DFT results

formula  space group  method  result
tetragonal ordered Mg₃In₀.₂₅Ga₀.₇₅  P4/mmm  r2SCAN  plasma frequency 7.27 eV; rms Fermi velocity 10.6 ×10⁵ m/s; resistivity times mean free path 10.3 ×10⁻¹⁶ Ω m²; lowest plasma frequency 7.03 eV; highest plasma frequency 7.38 eV; resistivity times mean free path along best axis 9.90 ×10⁻¹⁶ Ω m²
Ti3ZnO  Cmcm  r2SCAN  plasma frequency 3.35 eV; rms Fermi velocity 3.08 ×10⁵ m/s; resistivity times mean free path 13.8 ×10⁻¹⁶ Ω m²; lowest plasma frequency 2.01 eV; highest plasma frequency 4.79 eV; resistivity times mean free path along best axis 7.04 ×10⁻¹⁶ Ω m²
tetragonal Sr₂MgNi₃Sn₄  P4̄m2  r2SCAN  plasma frequency 4.28 eV; rms Fermi velocity 5.58 ×10⁵ m/s; resistivity times mean free path 15.4 ×10⁻¹⁶ Ω m²; lowest plasma frequency 3.29 eV; highest plasma frequency 4.70 eV; resistivity times mean free path along best axis 12.9 ×10⁻¹⁶ Ω m²
tetragonal Fe₆AlSi  P4/mmm  r2SCAN  plasma frequency 5.64 eV; rms Fermi velocity 4.77 ×10⁵ m/s; resistivity times mean free path 9.35 ×10⁻¹⁶ Ω m²; lowest plasma frequency 5.30 eV; highest plasma frequency 5.81 eV; resistivity times mean free path along best axis 9.08 ×10⁻¹⁶ Ω m²
CaRu2Al9  P6/mmm  r2SCAN  plasma frequency 2.75 eV; rms Fermi velocity 4.62 ×10⁵ m/s; resistivity times mean free path 32.1 ×10⁻¹⁶ Ω m²; lowest plasma frequency 2.15 eV; highest plasma frequency 3.67 eV; resistivity times mean free path along best axis 19.5 ×10⁻¹⁶ Ω m²
rhombohedral Eu₃Pt₂  R3̄  r2SCAN  plasma frequency 1.79 eV; rms Fermi velocity 2.38 ×10⁵ m/s; resistivity times mean free path 43.1 ×10⁻¹⁶ Ω m²; lowest plasma frequency 1.70 eV; highest plasma frequency 1.95 eV; resistivity times mean free path along best axis 37.9 ×10⁻¹⁶ Ω m²
monoclinic Sc₂W₂Si₂C  C2/m  r2SCAN  plasma frequency 2.69 eV; rms Fermi velocity 4.49 ×10⁵ m/s; resistivity times mean free path 33.2 ×10⁻¹⁶ Ω m²; lowest plasma frequency 2.36 eV; highest plasma frequency 3.11 eV; resistivity times mean free path along best axis 25.7 ×10⁻¹⁶ Ω m²
monoclinic Ru₂Al₉  P2₁/c  r2SCAN  plasma frequency 3.32 eV; rms Fermi velocity 4.23 ×10⁵ m/s; resistivity times mean free path 20.2 ×10⁻¹⁶ Ω m²; lowest plasma frequency 2.58 eV; highest plasma frequency 3.96 eV; resistivity times mean free path along best axis 15.1 ×10⁻¹⁶ Ω m²
Sc4Pd5Al  P4/mmm  r2SCAN  plasma frequency 5.30 eV; rms Fermi velocity 5.85 ×10⁵ m/s; resistivity times mean free path 10.9 ×10⁻¹⁶ Ω m²; lowest plasma frequency 3.71 eV; highest plasma frequency 5.94 eV; resistivity times mean free path along best axis 9.15 ×10⁻¹⁶ Ω m²
monoclinic Hf₅O₂N₅  Cm  r2SCAN  plasma frequency 2.87 eV; rms Fermi velocity 6.63 ×10⁵ m/s; resistivity times mean free path 40.4 ×10⁻¹⁶ Ω m²; lowest plasma frequency 1.58 eV; highest plasma frequency 4.24 eV; resistivity times mean free path along best axis 19.2 ×10⁻¹⁶ Ω m²
tetragonal Hf₂Rh₂Sn  P4/mbm  r2SCAN  plasma frequency 3.21 eV; rms Fermi velocity 5.43 ×10⁵ m/s; resistivity times mean free path 28.1 ×10⁻¹⁶ Ω m²; lowest plasma frequency 2.67 eV; highest plasma frequency 4.08 eV; resistivity times mean free path along best axis 19.1 ×10⁻¹⁶ Ω m²
tetragonal Y₅PdAu₄  P4/mmm  r2SCAN  plasma frequency 4.83 eV; rms Fermi velocity 6.02 ×10⁵ m/s; resistivity times mean free path 13.4 ×10⁻¹⁶ Ω m²; lowest plasma frequency 3.90 eV; highest plasma frequency 5.24 eV; resistivity times mean free path along best axis 11.4 ×10⁻¹⁶ Ω m²
monoclinic NiPSe  P2₁/c  r2SCAN  plasma frequency 2.53 eV; rms Fermi velocity 2.73 ×10⁵ m/s; resistivity times mean free path 22.9 ×10⁻¹⁶ Ω m²; lowest plasma frequency 2.18 eV; highest plasma frequency 2.90 eV; resistivity times mean free path along best axis 18.5 ×10⁻¹⁶ Ω m²
hexagonal Pt₂NbGa  P6₃/mmc  r2SCAN  plasma frequency 2.43 eV; rms Fermi velocity 2.29 ×10⁵ m/s; resistivity times mean free path 24.6 ×10⁻¹⁶ Ω m²; lowest plasma frequency 2.05 eV; highest plasma frequency 2.60 eV; resistivity times mean free path along best axis 24.2 ×10⁻¹⁶ Ω m²
triclinic Ti₃Ni₇  P1̄  r2SCAN  plasma frequency 1.99 eV; rms Fermi velocity 1.60 ×10⁵ m/s; resistivity times mean free path 21.3 ×10⁻¹⁶ Ω m²; lowest plasma frequency 1.82 eV; highest plasma frequency 2.20 eV; resistivity times mean free path along best axis 17.5 ×10⁻¹⁶ Ω m²
LaAl2  Imma  r2SCAN  plasma frequency 2.79 eV; rms Fermi velocity 3.17 ×10⁵ m/s; resistivity times mean free path 22.8 ×10⁻¹⁶ Ω m²; lowest plasma frequency 2.59 eV; highest plasma frequency 3.00 eV; resistivity times mean free path along best axis 22.0 ×10⁻¹⁶ Ω m²
orthorhombic BaMg₂Zn  Cmcm  r2SCAN  plasma frequency 3.49 eV; rms Fermi velocity 4.73 ×10⁵ m/s; resistivity times mean free path 21.1 ×10⁻¹⁶ Ω m²; lowest plasma frequency 2.80 eV; highest plasma frequency 4.20 eV; resistivity times mean free path along best axis 15.9 ×10⁻¹⁶ Ω m²
cubic TaVWMo  F4̄3m  r2SCAN  plasma frequency 7.44 eV; rms Fermi velocity 6.15 ×10⁵ m/s; resistivity times mean free path 6.27 ×10⁻¹⁶ Ω m²
Pd2PtCu2Au2  C2/m  r2SCAN  plasma frequency 4.13 eV; rms Fermi velocity 4.45 ×10⁵ m/s; resistivity times mean free path 16.1 ×10⁻¹⁶ Ω m²; lowest plasma frequency 4.02 eV; highest plasma frequency 4.31 eV; resistivity times mean free path along best axis 14.3 ×10⁻¹⁶ Ω m²
monoclinic NiInZrTe₃  P2₁/m  r²SCAN+rVV10  plasma frequency 1.85 eV; rms Fermi velocity 2.84 ×10⁵ m/s; resistivity times mean free path 42.8 ×10⁻¹⁶ Ω m²; lowest plasma frequency 1.13 eV; highest plasma frequency 2.72 eV; resistivity times mean free path along best axis 20.6 ×10⁻¹⁶ Ω m²
Ti4Co3Ir  R-3m  r2SCAN  plasma frequency 3.47 eV; rms Fermi velocity 3.07 ×10⁵ m/s; resistivity times mean free path 13.8 ×10⁻¹⁶ Ω m²; lowest plasma frequency 3.43 eV; highest plasma frequency 3.56 eV; resistivity times mean free path along best axis 13.5 ×10⁻¹⁶ Ω m²
orthorhombic Ca₂Cu₂Ge₃  Cmcm  r2SCAN  plasma frequency 3.70 eV; rms Fermi velocity 5.62 ×10⁵ m/s; resistivity times mean free path 22.1 ×10⁻¹⁶ Ω m²; lowest plasma frequency 2.86 eV; highest plasma frequency 4.49 eV; resistivity times mean free path along best axis 15.0 ×10⁻¹⁶ Ω m²
SrMnFeAs2  I-4m2  r2SCAN  plasma frequency 0.33 eV; rms Fermi velocity 1.34 ×10⁵ m/s; resistivity times mean free path 678 ×10⁻¹⁶ Ω m²; lowest plasma frequency 0.28 eV; highest plasma frequency 0.34 eV; resistivity times mean free path along best axis 628 ×10⁻¹⁶ Ω m²
tetragonal Cu₅Zn₄Ga  P4/mmm  r2SCAN  plasma frequency 8.54 eV; rms Fermi velocity 12.6 ×10⁵ m/s; resistivity times mean free path 8.70 ×10⁻¹⁶ Ω m²; lowest plasma frequency 8.00 eV; highest plasma frequency 8.80 eV; resistivity times mean free path along best axis 8.13 ×10⁻¹⁶ Ω m²
ThMn12-type YFe₁₂  -  r2SCAN  plasma frequency 3.66 eV; rms Fermi velocity 3.32 ×10⁵ m/s; resistivity times mean free path 16.8 ×10⁻¹⁶ Ω m²; lowest plasma frequency 3.54 eV; highest plasma frequency 3.88 eV; resistivity times mean free path along best axis 14.8 ×10⁻¹⁶ Ω m²
monoclinic W₂Ga₃Al₄  C2/m  r2SCAN  plasma frequency 3.11 eV; rms Fermi velocity 4.78 ×10⁵ m/s; resistivity times mean free path 26.1 ×10⁻¹⁶ Ω m²; lowest plasma frequency 2.90 eV; highest plasma frequency 3.32 eV; resistivity times mean free path along best axis 23.9 ×10⁻¹⁶ Ω m²
Pd2ZrTe4  Cmcm  r2SCAN  plasma frequency 1.85 eV; rms Fermi velocity 3.55 ×10⁵ m/s; resistivity times mean free path 54.7 ×10⁻¹⁶ Ω m²; lowest plasma frequency 1.57 eV; highest plasma frequency 2.18 eV; resistivity times mean free path along best axis 38.4 ×10⁻¹⁶ Ω m²
Zr6Fe5Co  Immm  r2SCAN  plasma frequency 3.40 eV; rms Fermi velocity 3.99 ×10⁵ m/s; resistivity times mean free path 18.2 ×10⁻¹⁶ Ω m²; lowest plasma frequency 3.34 eV; highest plasma frequency 3.46 eV; resistivity times mean free path along best axis 17.0 ×10⁻¹⁶ Ω m²
hexagonal HoPdTl  P6̄2m  r2SCAN  plasma frequency 3.60 eV; rms Fermi velocity 3.71 ×10⁵ m/s; resistivity times mean free path 17.9 ×10⁻¹⁶ Ω m²; lowest plasma frequency 2.77 eV; highest plasma frequency 4.86 eV; resistivity times mean free path along best axis 9.72 ×10⁻¹⁶ Ω m²
tetragonal HfTi₂Al₅  I4/mmm  r2SCAN  plasma frequency 3.97 eV; rms Fermi velocity 4.32 ×10⁵ m/s; resistivity times mean free path 14.9 ×10⁻¹⁶ Ω m²; lowest plasma frequency 3.18 eV; highest plasma frequency 4.31 eV; resistivity times mean free path along best axis 13.1 ×10⁻¹⁶ Ω m²
Pt3Ag2Au  P-3m1  r2SCAN  plasma frequency 6.95 eV; rms Fermi velocity 8.57 ×10⁵ m/s; resistivity times mean free path 8.89 ×10⁻¹⁶ Ω m²; lowest plasma frequency 5.07 eV; highest plasma frequency 7.72 eV; resistivity times mean free path along best axis 7.17 ×10⁻¹⁶ Ω m²
orthorhombic CaSc₅Pd₆  Cmmm  r2SCAN  plasma frequency 5.55 eV; rms Fermi velocity 6.17 ×10⁵ m/s; resistivity times mean free path 10.3 ×10⁻¹⁶ Ω m²; lowest plasma frequency 5.20 eV; highest plasma frequency 5.86 eV; resistivity times mean free path along best axis 9.20 ×10⁻¹⁶ Ω m²